Computed values

## orthorhombic Ti2TaNbO8 (titanium tantalum niobium oxide) (space group No. 71)
DFT (PBEsol) results
remark: doubtful
unit cell volume: 265.0 Å³
number of formula units Z: 2

## orthorhombic Pb2MgSe3 (lead magnesium selenide) (space group No. 71)
DFT-LDA results
unit cell volume: 302.4 Å³
number of formula units Z: 2

## triclinic FHgO2Se (space group No. 2)
r2SCAN meta-GGA results
unit cell volume (Z = 2): 206.8 Å³

## Ca16CN8F7 (space group P-1)
HSE06 hybrid DFT results
unit cell volume: 502.4 Å³
number of atoms in the cell: 32

## CaAs2O6 (space group Pbcn)
HSE06 hybrid DFT results
unit cell volume (Z = 4): 552.2 Å³
volume per atom: 15.34 Å³

## tetragonal GeSb2Se4 (space group No. 119)
DFT (PBE) results
unit cell volume: 372.1 Å³
number of formula units Z: 2

## orthorhombic NbWB2 (niobium tungsten boride) (space group No. 38)
vdW-DF-cx results
unit cell volume (8 atoms): 86.33 Å³

## monoclinic LaScN2 (lanthanum scandium nitride) (space group No. 12)
r2SCAN meta-GGA results
unit cell volume (Z = 4): 240.0 Å³